crystal; symmetry; case; method; remark; conduction-band effective mass [mₑ]
NaReF8 (sodium rhenium fluoride); P4/nmm, #129; -; r²SCAN; -; 9.60
Ca7W4O19 (calcium tungsten oxide); C2/m, #12; -; r²SCAN; -; 1.32
InSb3SSe5; Cm; -; r²SCAN-L; -; 0.29
ordered Sr0.5Ca0.5PdO3; Amm2, #38; -; r²SCAN; -; 1.17
Sr2CdO3 (strontium cadmium oxide); I4/mmm, #139; -; LDA (VWN); -; 0.31
Li2YScTe4 (lithium yttrium scandium telluride); P2/m, #10; -; LDA; doubtful; 0.40
ordered In0.125Ga0.375Al0.5N; P3m1, #156; 12 GPa; r²SCAN; -; 0.40
RbDyO2 (rubidium dysprosium oxide); R-3m, #166; -; r²SCAN; -; 0.58
Si2CN4; Aea2, #41; uniaxial [010] strain of +0.5%; PBEsol; -; 1.00
HfO2 (hafnium oxide); P3_121, #152; -; AM05+U; -; 0.62
C17H14BFN2O2; P2_1, #4; -; r²SCAN+rVV10; -; 8.30
SiSbSe3; R-3, #148; -; r²SCAN+D3(BJ); -; 0.18
C22H25NO5S; P1; -; r²SCAN+rVV10; -; 40.00
AgRhSnS4 (silver rhodium tin sulfide); Imma, #74; -; r²SCAN; -; 0.37
MgZnGeSe4; I-4; -; mTASK; -; 0.95
Sr2GaSbO6; P2_1/c, #14; -; r²SCAN; -; 0.32
AlPOTe3; P1, #1; -; r²SCAN; -; 0.62
TlSnCl3 (thallium tin chloride); Cmcm, #63; -; r²SCAN+rVV10; -; 0.50
C8H14O12Zn; P-1, #2; -; r²SCAN+rVV10; -; 3.50
SrBiMnSbO6; Pc, #7; -; r²SCAN+U; -; 1.10
Rb2Ga2Se3 (rubidium gallium selenide); C2/m, #12; -; r²SCAN+rVV10; -; 0.30
Sr3MnTa2O9 (strontium manganese tantalum oxide); P-3m1, #164; -; r²SCAN+U; -; 0.97
KCaCo2Cl8 (potassium calcium cobalt chloride); P-1, #2; -; r²SCAN+U+rVV10; -; 12.00
Rb2Li2PaTe4 (rubidium lithium protactinium telluride); C2/m, #12; -; r²SCAN+rVV10; -; 7.40